Computed values

As10Te3 (space group R-3m) by r2SCAN+D3(BJ) → volume 24 Å3/atom
Zn2KBO3Cl2 (space group R32), biaxially strained by -0.75% in the (0001) plane by HSE06+BSE → binding energy of the first direct exciton 1.090 eV, first bright exciton energy E_X 4.841 eV, refractive index n at 589 nm with electron-hole interaction 1.673
chalcopyrite copper indium diselenide, holes in the valence band by r2SCAN + spin-orbit coupling (remark: The undoped crystal's own electrons and holes change the coefficient by 10 μV/K or more up to 10¹⁹ per cm³ at 300 K, up to 10²⁰ at 600 K and up to 10²⁰ at 900 K, and the second set's often at heavier doping and lower temperature too. Those values, of which some even have their sign reversed, hang on the gap, and on giving electrons and holes the same relaxation time. r2SCAN can close a real gap) → (S²σ/τ)_max at T = 300 K subject to abs(S) ≥ 100 μV/K 14 ×10¹⁰ W/(m K² s)
potassium lead hexanitrocuprate(II) (space group Fmmm) by r2SCAN shifted to the HSE06 gap → real part of the refractive index for E ∥ a at 589 nm 1.98, n_b(589 nm) 2.00, n_c(589 nm) 1.77 [measured: K2PbCu(NO2)6 (Fm-3): refractive index = 1.8 (at 589 nm)]
magnesium zinc phosphide (Mg2ZnP2) (space group P3m1), holes in the valence band by HSE06 + spin-orbit coupling → largest ratio of power factor to scattering time at 300 K 8.9 ×10¹⁰ W/(m K² s), largest ratio of power factor to scattering time at 600 K 30 ×10¹⁰ W/(m K² s), largest ratio of power factor to scattering time at 900 K 56 ×10¹⁰ W/(m K² s)
TiRbP2O7 (space group P21/c) by r2SCAN+U → magnetic polarization J 0.075 T
La-Au-In compound La2Au3In (space group Fmmm) by r2SCAN → electric field gradient V_zz at In 21.3 ×10²¹ V/m², electric field gradient asymmetry η at the indium nucleus 0.12, magnitude of C_Q(In) 398 MHz, highest nuclear quadrupole resonance frequency of indium 66.3 MHz
SrIn2SnO6 (space group R3) by LDA → calculated bandgap energy 1.4 eV
arsenic triselenide (space group C2/m), Br_Se, Wyckoff position 4i (0.47, 0, 0.71), at the chemical potential limit that most favours the defect by r2SCAN+rVV10 with HSE06 band edges → defect formation energy ΔH_D,q (q = +1, E_F = E_V) 0.20 eV, defect formation energy ΔH_D,q (q = -1, E_F = E_V) 1.78 eV
La-Ni-Pd compound LaNi2Pd3 (space group P6/mmm) by r2SCAN → μ_La -0.07 Bohr magnetons, μ_Ni 0.57 Bohr magnetons, μ_Pd 0.16 Bohr magnetons
V-Cr-Ru compound V3CrRu4 (space group Im-3m) by r2SCAN → magnetic moment per atom 0.6 μ_B/atom
Ir2BaGeB (space group I4mm), iridium-193 Mössbauer spectra by r2SCAN → isomer shift at Ir nuclei with respect to a metallic Ir absorber 0.00 mm/s
magnesium zirconium nitride (MgZrN2) (space group Pnma) by r2SCAN → hole mass along the b-axis 0.22 m0, effective hole mass along the crystallographic c axis 1.3 m0, a-axis hole mass m_h,a 1.4 m0
AlGa2AuSc3Ge2 (space group Amm2) by PBEsol → min. optical phonon freq. at Γ (imag. as negative) 64.25 cm^-1, electron-phonon coupling parameter 0.641, average distance an electron travels between collisions at 300 K 2.880 nm
scandium platinum aluminum germanide (Sc2Pt2Al3Ge) (space group Cm) by r2SCAN → density of states at the Fermi level with spin-orbit coupling 0.25 per eV per atom
zirconium rhenium tin sulfide (ZrReSn2S8) (space group C2/m) by r2SCAN+D3(BJ) → volume 23 Å3/atom
lithium barium scandium antimonide (LiBaScSb2) (space group I-4m2) by PBEsol → volume 29 Å3/atom
VCs3O2S2 (space group Imm2) by r2SCAN+rVV10 → E above hull 76 meV atom⁻¹, E_coh per atom 4.28 eV per atom, density 3.70 g/cm³
Ca-Ni-Rh-Ga compound Ca2NiRh3Ga4 (space group P-4m2) by r2SCAN → volume 18 Å3/atom
palladium (space group Fm-3m) by PBEsol → resistivity ρ at 300 K 8 μΩ-cm [measured: resistivity = 10.8 μΩ cm (fcc, 273 K)]
monoclinic AlNbO4 (space group C2/m), holes by r2SCAN + spin-orbit coupling (remark: The holes are so heavy that they may hop rather than move in bands, which the calculation assumes) → S (600 K, doping 1e+18 cm⁻³) 853 μV K⁻¹, S (600 K, doping 1e+19 cm⁻³) 654 μV K⁻¹, S (600 K, doping 1e+20 cm⁻³) 456 μV K⁻¹, S (600 K, doping 1e+21 cm⁻³) 260 μV K⁻¹
β-sodium diuranate by r2SCAN+rVV10 → E_f -3.0 eV per atom [measured: Na2U2O7 (phase not stated): formation enthalpy = -3196.1 kJ/mol (298.15 K, solution calorimetry)]
Heusler InMnCu2 by r2SCAN → number of 3d electrons per copper atom in filled states 9.7, E_F-referenced center of mass of the occupied Cu 3d partial DOS -3.43 eV, number of 3d electrons per manganese atom in filled states 5.6, E_F-referenced center of mass of the occupied Mn 3d partial DOS -3.29 eV, number of 5s electrons per indium atom in filled states 1.3, E_F-referenced center of mass of the occupied In 5s partial DOS -6.67 eV
potassium manganese chloride (space group P21/m), (001) slab, 8.0 Å slab by PBEsol+DMFT (remark: not the ground state) → max. long-lived d moment (PM state) 4.862 Bohr magnetons, largest equal-time local magnetic moment of any d shell 4.876 Bohr magnetons
CoPN2 (space group Fdd2), (112) surface by r2SCAN → specific surface energy 0.9 J m-2
Na2InYI6 (space group R3), on the lattice of Na2InBiI6 by PBEsol → calculated bandgap energy 2.4 eV
Hg3K2Ge2Se8 (space group Aea2) by r2SCAN+rVV10 → E above hull 0.0 meV atom⁻¹, E_coh per atom 2.85 eV per atom, density 5.63 g/cm³, ΔE_f with SOC -0.599 eV per atom [measured: Hg3K2Ge2Se8 (orthorhombic): density = 5.659 g/cm³ (calculated from X-ray cell)]
Ni3(SeO3)3·H2O (space group P-1) by r2SCAN+U → shear modulus of elasticity 29.6 GPa, Young's modulus (Y) 73.4 GPa, Poisson's ratio 0.24, density 4.31 g/cm³, inverse volume compressibility 45.0 GPa, universal anisotropy index A^U 0.52
Mg-Pd-Pt compound MgPdPt (space group Pm) by r2SCAN → spectral reflectance R(λ) at 450 nm 55 %, spectral reflectance R(λ) at 550 nm 60 %, spectral reflectance R(λ) at 633 nm 66 %, spectral reflectance R(λ) at 650 nm 67 %
Mn-Fe-Co-Pd compound MnFe4Co2Pd (space group P42/mmc) by PBEsol → magnetic moment per atom 2.1 μ_B/atom
Zr-W-Mo compound Zr2WMo3 (space group R-3m) by r2SCAN → E_f -0.1 eV per atom
lanthanum rhodium hydride (La2Rh2H5) (space group Imma) by r2SCAN → number of 1s electrons per hydrogen atom in filled states 1.1, E_F-referenced center of mass of the occupied H 1s partial DOS -6.36 eV